Simulation summary

vdW-DF2 run on In3BN2P2 (space group P3m1) finished: volume of the unit cell (Z = 1) = 149.6 Å³
PBE+U run on TaNbO₅ (space group Pm, No. 6) finished: unit cell volume = 98.51 Å³, number of atoms in the cell = 7
DFT (PBEsol) run on Sc3Ag3Te2Se4 (space group C2/m) finished: cell volume V (Z = 2) = 534.7 Å³
MACE-MPA-0 (machine-learned potential) run on AgSc2CSn (space group P4/mmm) finished: cell volume V = 89.83 Å³, number of atoms in the cell = 5
DFT-LDA run on CaSnWO₆ (space group P312, No. 149) finished: volume of the unit cell = 116.2 Å³, number of atoms in the cell = 9
B3LYP+SOC run on MgHgTeSe (space group Pmm2, No. 25) finished: cell volume V = 129.4 Å³, number of atoms in the cell = 4
SevenNet-l3i5 (machine-learned potential) run on LaMnZn₂ (space group P4/mmm, No. 123) finished: volume of the unit cell = 76.72 Å³, number of atoms in the cell = 4
DFT (r2SCAN) run on TaWHf₂C₄ (space group C2/m, No. 12) finished: unit cell volume (Z = 2) = 183.7 Å³
AM05 run on c-silicon finished: cell volume V (8 atoms) = 160.9 Å³, volume per atom = 20.11 Å³
DFT (PBEsol) run on Ca4GaSb (space group R-3m) finished: volume of the unit cell (hexagonal axes, Z = 3) = 589.0 Å³, volume per atom = 32.72 Å³
optB86b-vdW run on GaAlPS (space group P-3m1) finished: conventional cell volume (Z = 2) = 169.8 Å³
rev-vdW-DF2 run on Cu₂MoCl₆ (space group R3̄, No. 148) finished: unit cell volume (hexagonal axes) = 582.8 Å³, number of formula units Z = 3, volume per atom = 21.58 Å³
r2SCAN+rVV10 run on MgTe (space group Pm-3n) finished: cell volume V (12 atoms) = 497.5 Å³
MACE-MPA-0 (machine-learned potential) run on In₂GaN₃ (space group Imm2, No. 44) finished: unit cell volume (12 atoms) = 174.4 Å³
DFT (r2SCAN) run on Zn₃WO₆ (space group P1, No. 1) finished: conventional cell volume (80 atoms) = 932.8 Å³
r2SCAN+rVV10 run on Li₂Be₃Te₄ (space group P4̄m2, No. 115) finished: unit-cell volume (Z = 1) = 198.9 Å³
DFT (r2SCAN) run on Ba₂TiNbS₆ (space group R3̄m, No. 166) finished: cell volume V (hexagonal axes, Z = 6) = 1397 Å³
DFT (PBEsol) run on VPd3 (space group Pm-3m) finished: conventional cell volume (Z = 1) = 56.71 Å³
DFT (r2SCAN) run on Ta₂Re₂Co₃ (space group P6/mmm, No. 191) finished: volume of the conventional unit cell (Z = 1) = 96.39 Å³, volume per atom = 13.77 Å³
DFT (r2SCAN) run on Zr₅TiNi₆As₅P (space group P2₁/m, No. 11) finished: unit cell volume (Z = 2) = 534.6 Å³
optB86b-vdW run on GeF4 (space group I4/mmm) finished: unit cell volume (10 atoms) = 120.3 Å³, volume per atom = 12.03 Å³
DFT (PBEsol) run on NaLi₂InP₂ (space group P3̄m1, No. 164) finished: unit-cell volume = 106.4 Å³, number of formula units Z = 1
DFT (r2SCAN) run on LiCu₃AlSbO₆ (space group P6₃22, No. 182) finished: volume of the conventional unit cell = 264.0 Å³, number of atoms in the cell = 24
DFT (r2SCAN) run on VCu₂Ni (space group I4̄m2, No. 119) finished: conventional cell volume (Z = 2) = 93.90 Å³
DFT (PBEsol) run on LaAg₃Al₂ (space group P6/mmm, No. 191) finished: unit cell volume = 118.5 Å³, number of formula units Z = 1
r2SCAN+rVV10 run on Sr5Si2Bi (space group I4/mcm) finished: conventional cell volume (Z = 4) = 1072 Å³
DFT (r2SCAN) run on Y₃Pd₃Ag₂ (space group P6₃/mcm, No. 193) finished: cell volume V (Z = 2) = 344.0 Å³
DFT (r2SCAN) run on Zr₆RuO (space group P1̄, No. 2) finished: unit cell volume (Z = 1) = 153.3 Å³
rVV10 run on BaBi₄O₆Br₂ (space group I4/mmm, No. 139) finished: conventional cell volume = 532.4 Å³, number of atoms in the cell = 26
DFT (PBE) run on HfNb₂VC₄ (space group R3m, No. 160) finished: cell volume (hexagonal axes, Z = 3) = 264.0 Å³, volume per atom = 11.00 Å³
DFT (r2SCAN) run on thortveitite-type Sc2Ge2O7 (space group C2/m) finished: volume of the unit cell (Z = 2) = 274.3 Å³
DFT (r2SCAN) run on Hf₃NbFe₂ (space group Fd3̄m, No. 227) finished: unit-cell volume = 1711 Å³, number of formula units Z = 16